Computed values

orthorhombic Co2MnO3 [Imm2], start: HSE06
functional: DFT (HSE06)
HSE06 generalized Kohn–Sham gap underlying the G₀W₀ calculation: 1.77 eV